Q: What does HSE06 give for Bi₂NiO₆ [P4₂/mnm, #136]?
A: The heat of formation is -0.88 eV atom⁻¹.

Task: estimate the r2SCAN+rVV10 result for RuRhInSb₄ [Pc, #7].
Answer: heat of formation -0.33 eV atom⁻¹

Q: What does r2SCAN give for MgTiGa₂ [P4/mmm, #123]?
A: The heat of formation is -0.35 eV atom⁻¹.

In experiments on Th3N4 (R-3m), the formation enthalpy is -1298 kJ/mol (298 K).
Task: estimate the PBE result for Th₃N₄ [R3̄m, #166].
Answer: heat of formation -1.58 eV atom⁻¹

Q: What does LDA give for Cs₅CuSb₂ [R3̄m, #166] (remark: doubtful: it includes the strain energy of another functional's geometry)?
A: The heat of formation is -0.38 eV atom⁻¹.

Q: What does vdW-DF2 give for Cu₅Ge [Cmmm, #65]?
A: The heat of formation is 0.09 eV atom⁻¹.

Task: estimate the r2SCAN result for NiRuAl₃ [Cmmm, #65] (superlattice period 1 + 1).
Answer: heat of formation -0.61 eV atom⁻¹

Q: What does r2SCAN give for La₄PtAl₁₂ [Im3̄m, #229]?
A: The heat of formation is -0.54 eV atom⁻¹.

Q: What does r2SCAN+rVV10 give for RbNaMg2Sb2 [P4mm]?
A: The heat of formation is -0.66 eV atom⁻¹.

Task: estimate the r2SCAN result for Au₁₃Si₂ [P1̄, #2].
Answer: heat of formation 0.05 eV atom⁻¹

Q: What does r2SCAN+rVV10 give for RbFeO₆Cl [P312, #149]?
A: The heat of formation is -0.57 eV atom⁻¹.

Task: estimate the RPBE result for CsCeCdSe3 [Cmcm].
Answer: heat of formation -1.35 eV atom⁻¹

Task: estimate the HSE06 result for AgBiSeF₂ [Cmcm, #63].
Answer: heat of formation -1.35 eV atom⁻¹

Task: estimate the r2SCAN+rVV10 result for Rb₂NaInP₂ [Ibam, #72].
Answer: heat of formation -0.58 eV atom⁻¹

Task: estimate the HSE06 result for double perovskite Sc₂MnNiO₆ (remark: doubtful: it includes the strain energy of another functional's geometry).
Answer: heat of formation -2.69 eV atom⁻¹

Task: estimate the r2SCAN result for TiOsIrGa [Fmm2, #42] (without spin polarization).
Answer: heat of formation -0.73 eV atom⁻¹